DFT results

* La₄Bi₂O in #139: r²SCAN unit-cell volume 422.4 Å³, number of atoms in the cell 14
* TiNi₃ in #225: MACE-MPA-0 (machine-learned potential) unit-cell volume (16 atoms) 188.6 Å³
* CaLaNi₄Ge₄ in #123: HSE06 unit-cell volume (10 atoms) 168.9 Å³
* ordered In₁.₅Al₁.₅N₂P in #156: PBE+D3(BJ) unit-cell volume (12 atoms) 183.6 Å³, volume per atom 15.30 Å³
* LaIrGe₃ in #107: PET-OMat-S (machine-learned potential) unit-cell volume 204.1 Å³, number of atoms in the cell 10, volume per atom 20.41 Å³
* SbSiAs₄Te₃ in #147: r²SCAN unit-cell volume (18 atoms) 588.8 Å³
* ScVFe₂C in #123: r²SCAN (remark: doubtful: a missing or small moment may come from starting with too little spin, or none) unit-cell volume 59.14 Å³, number of formula units Z 1
* CuPt-ordered In₀.₅Ga₀.₅Sb: PBE unit-cell volume (hexagonal axes) 398.4 Å³, number of atoms in the cell 12, volume per atom 33.20 Å³
* Ca₃LaSb₃ in #198: r2SCAN+rVV10 unit-cell volume (28 atoms) 866.3 Å³, volume per atom 30.94 Å³
* Rh2CdIn3 in Fmmm: PBEsol unit-cell volume (24 atoms) 495.5 Å³
* Cs₂LaLuO₄ in #12: r²SCAN unit-cell volume (Z = 2) 311.5 Å³
* Ru₄RhAl₅ in #123: optB88-vdW unit-cell volume (Z = 1) 135.0 Å³
* Rb₂KAgO₂ in #72: r²SCAN unit-cell volume (24 atoms) 541.9 Å³, volume per atom 22.58 Å³
* ordered CuCl₀.₅I₀.₅ in #156: SevenNet-0 (machine-learned potential) unit-cell volume (4 atoms) 94.83 Å³, volume per atom 23.71 Å³
* Fe₃SiO₅ in #31: PBE+U unit-cell volume 206.3 Å³, number of atoms in the cell 18
* MgZr₂Ag in #123: r²SCAN unit-cell volume 82.88 Å³, number of formula units Z 1
* Li₂Ca₂Mg₂O₅ in #164: PBE unit-cell volume 119.4 Å³, number of formula units Z 1
* Mg₃MoO₆ in #146: r2SCAN+rVV10 unit-cell volume (hexagonal axes, 30 atoms) 311.4 Å³
* SnVO₄ in #109: r2SCAN+U unit-cell volume 263.0 Å³, number of formula units Z 4
* In₄P₂NSb in #25: PBEsol unit-cell volume 194.2 Å³, number of formula units Z 1
* MgCdPbHgSe₄ in #82: LDA unit-cell volume (16 atoms) 475.2 Å³
* germanium: LDA unit-cell volume 174.8 Å³, number of atoms in the cell 8, volume per atom 21.85 Å³
* HgCd2SSe2 in P3m1: MS-B86bl unit-cell volume 170.8 Å³, number of formula units Z 1, volume per atom 28.46 Å³
* CsNa₂TaS₄ in #121: r²SCAN unit-cell volume (16 atoms) 474.1 Å³
* TaSnS₂ in #194: PBEsol unit-cell volume 162.9 Å³, number of formula units Z 2, volume per atom 20.36 Å³
* Mg₂PbS₃ in #164: WC unit-cell volume 120.8 Å³, number of formula units Z 1
* Fe₂Co₂Rh in #166: r²SCAN unit-cell volume (hexagonal axes) 181.8 Å³, number of atoms in the cell 15
* MgHgSeTe in Pmm2: PET-OMat-S (machine-learned potential) unit-cell volume (4 atoms) 128.4 Å³
* ordered Mg₀.₆Hg₀.₄Se₀.₂Te₀.₈ in #160: PBEsol unit-cell volume (hexagonal axes, 30 atoms) 973.0 Å³, volume per atom 32.43 Å³
* Cs₃KLi₂Sb₂ in #6: r²SCAN unit-cell volume 335.3 Å³, number of formula units Z 1
* La₃AuGa₂ in #123: optPBE-vdW unit-cell volume (Z = 1) 163.0 Å³
* K₂CuMnBr₆ in #87: r2SCAN+U+rVV10 unit-cell volume (20 atoms) 556.0 Å³